{"compound": "Ca2Ir2ZnGa3", "space_group": "Cm", "method": "r2SCAN", "hyperbolic bandwidth [eV]": 0.00, "average interband dielectric loss factor ε″ over the 800–2500 nm band": 31}